Crystal & Symmetry & Case & Functional & Result & expt. \\
\hline
Li$_7$Mn$_2$O$_6$F$_3$ & P$\bar{3}$1m & - & harmonic phonons (r2SCAN+U, with PBEsol+U's Born charges) & first phononic bandgap edge ratio f$_{upper}$/f$_{lower}$ from r2SCAN+U (1 when there is no gap) 1; phonon zero-point energy E$_{ZP}$ from r2SCAN with a Hubbard U correction 72.5 meV/atom; phonon entropy at 298 K calculated with r²SCAN+U 263 J/(mol K); C$_V$ at 298 K (harmonic, r²SCAN+U) 333 J/(mol K) & - \\
Li$_6$CuCo$_2$O$_6$F$_3$ & P$\bar{3}$1m & - & harmonic phonons (r2SCAN+U, with PBEsol+U's Born charges) & first phononic bandgap edge ratio f$_{upper}$/f$_{lower}$ from r2SCAN+U (1 when there is no gap) 1; phonon zero-point energy E$_{ZP}$ from r2SCAN with a Hubbard U correction 71.4 meV/atom; phonon entropy at 298 K calculated with r²SCAN+U 268 J/(mol K); C$_V$ at 298 K (harmonic, r²SCAN+U) 337 J/(mol K) & - \\
Li2CrO3 & Fddd & - & harmonic phonons (r2SCAN+U, with PBEsol+U's Born charges) & first phononic bandgap edge ratio f$_{upper}$/f$_{lower}$ from r2SCAN+U (1 when there is no gap) 1; phonon zero-point energy E$_{ZP}$ from r2SCAN with a Hubbard U correction 75.1 meV/atom; phonon entropy at 298 K calculated with r²SCAN+U 85.2 J/(mol K); C$_V$ at 298 K (harmonic, r²SCAN+U) 108.6 J/(mol K) & - \\
Li$_2$NiTiO$_4$ & P2/c & - & harmonic phonons (r2SCAN+U, with PBEsol+U's Born charges) & first phononic bandgap edge ratio f$_{upper}$/f$_{lower}$ from r2SCAN+U (1 when there is no gap) 1; phonon zero-point energy E$_{ZP}$ from r2SCAN with a Hubbard U correction 70.4 meV/atom; phonon entropy at 298 K calculated with r²SCAN+U 127.2 J/(mol K); C$_V$ at 298 K (harmonic, r²SCAN+U) 149.6 J/(mol K) & - \\
rocksalt MnO & Fm$\bar{3}$m & - & harmonic phonons (r2SCAN+U, with PBE+U's Born charges) & first phononic bandgap edge ratio f$_{upper}$/f$_{lower}$ from r2SCAN+U (1 when there is no gap) 1; phonon zero-point energy E$_{ZP}$ from r2SCAN with a Hubbard U correction 49.6 meV/atom; phonon entropy at 298 K calculated with r²SCAN+U 46.0 J/(mol K); C$_V$ at 298 K (harmonic, r²SCAN+U) 42.8 J/(mol K) & standard entropy 14.3 cal/(mol K) (298 K, nonstoichiometric compound), heat capacity 45.4 J/(mol K) (298 K) \\
LiCrF$_4$ & Cmmm & - & harmonic phonons (r2SCAN+U, with PBE+U's Born charges) & first phononic bandgap edge ratio f$_{upper}$/f$_{lower}$ from r2SCAN+U (1 when there is no gap) 1; phonon zero-point energy E$_{ZP}$ from r2SCAN with a Hubbard U correction 61.5 meV/atom; phonon entropy at 298 K calculated with r²SCAN+U 116.4 J/(mol K); C$_V$ at 298 K (harmonic, r²SCAN+U) 118.8 J/(mol K) & - \\
LiNi2FeO4 & I4/mmm & - & harmonic phonons (r2SCAN+U, with PBE+U's Born charges) & first phononic bandgap edge ratio f$_{upper}$/f$_{lower}$ from r2SCAN+U (1 when there is no gap) 1; phonon zero-point energy E$_{ZP}$ from r2SCAN with a Hubbard U correction 63.9 meV/atom; phonon entropy at 298 K calculated with r²SCAN+U 139.2 J/(mol K); C$_V$ at 298 K (harmonic, r²SCAN+U) 156.8 J/(mol K) & - \\
K$_2$NiF$_5$ & P4/mmm & - & harmonic phonons (r2SCAN+U, with PBEsol+U's Born charges) & first phononic bandgap edge ratio f$_{upper}$/f$_{lower}$ from r2SCAN+U (1 when there is no gap) 1.08; phonon zero-point energy E$_{ZP}$ from r2SCAN with a Hubbard U correction 46.5 meV/atom; phonon entropy at 298 K calculated with r²SCAN+U 224.8 J/(mol K); C$_V$ at 298 K (harmonic, r²SCAN+U) 172.0 J/(mol K) & - \\
Li3CoF6 & Pna21 & - & harmonic phonons (r2SCAN+U, with PBEsol+U's Born charges) & first phononic bandgap edge ratio f$_{upper}$/f$_{lower}$ from r2SCAN+U (1 when there is no gap) 1; phonon zero-point energy E$_{ZP}$ from r2SCAN with a Hubbard U correction 57.6 meV/atom; phonon entropy at 298 K calculated with r²SCAN+U 205 J/(mol K); C$_V$ at 298 K (harmonic, r²SCAN+U) 204 J/(mol K) & - \\
LiZnCoF$_6$ & P4$_2$nm & - & harmonic phonons (r2SCAN+U, with PBEsol+U's Born charges) & first phononic bandgap edge ratio f$_{upper}$/f$_{lower}$ from r2SCAN+U (1 when there is no gap) 1; phonon zero-point energy E$_{ZP}$ from r2SCAN with a Hubbard U correction 53.7 meV/atom; phonon entropy at 298 K calculated with r²SCAN+U 199.8 J/(mol K); C$_V$ at 298 K (harmonic, r²SCAN+U) 187.2 J/(mol K) & - \\
LiNiF$_3$ & Imm2 & - & harmonic phonons (r2SCAN+U, with PBE+U's Born charges) & first phononic bandgap edge ratio f$_{upper}$/f$_{lower}$ from r2SCAN+U (1 when there is no gap) 1; phonon zero-point energy E$_{ZP}$ from r2SCAN with a Hubbard U correction 55.1 meV/atom; phonon entropy at 298 K calculated with r²SCAN+U 103.5 J/(mol K); C$_V$ at 298 K (harmonic, r²SCAN+U) 104.0 J/(mol K) & - \\
perovskite NaMnF$_3$ & - & - & harmonic phonons (r2SCAN+U, with PBEsol+U's Born charges) & first phononic bandgap edge ratio f$_{upper}$/f$_{lower}$ from r2SCAN+U (1 when there is no gap) 1.05; phonon zero-point energy E$_{ZP}$ from r2SCAN with a Hubbard U correction 42.0 meV/atom; phonon entropy at 298 K calculated with r²SCAN+U 138.5 J/(mol K); C$_V$ at 298 K (harmonic, r²SCAN+U) 111.0 J/(mol K) & - \\
LiVO$_2$ & I4$_1$/amd & - & harmonic phonons (r2SCAN+U, with PBEsol+U's Born charges) & first phononic bandgap edge ratio f$_{upper}$/f$_{lower}$ from r2SCAN+U (1 when there is no gap) 1; phonon zero-point energy E$_{ZP}$ from r2SCAN with a Hubbard U correction 70.9 meV/atom; phonon entropy at 298 K calculated with r²SCAN+U 60.8 J/(mol K); C$_V$ at 298 K (harmonic, r²SCAN+U) 74.8 J/(mol K) & - \\
RbTiF5 & P63/m & element: Ti & r2SCAN+U, harmonic & first phononic bandgap edge ratio f$_{upper}$/f$_{lower}$ from r2SCAN+U (1 when there is no gap) 1.37; phonon zero-point energy E$_{ZP}$ from r2SCAN with a Hubbard U correction 48.8 meV/atom; phonon entropy at 298 K calculated with r²SCAN+U 223.3 J/(mol K); C$_V$ at 298 K (harmonic, r²SCAN+U) 146.3 J/(mol K); mean titanium vibration frequency ⟨ω⟩ at the r²SCAN+U level 368 cm-1; RMS displacement of Ti along one axis at 298 K (r2SCAN+U) 0.162 Å & - \\
Al2VO4(PO4) & C2 & - & r2SCAN+U, harmonic & first phononic bandgap edge ratio f$_{upper}$/f$_{lower}$ from r2SCAN+U (1 when there is no gap) 1.09; phonon zero-point energy E$_{ZP}$ from r2SCAN with a Hubbard U correction 93.1 meV/atom; phonon entropy at 298 K calculated with r²SCAN+U 210 J/(mol K) & - \\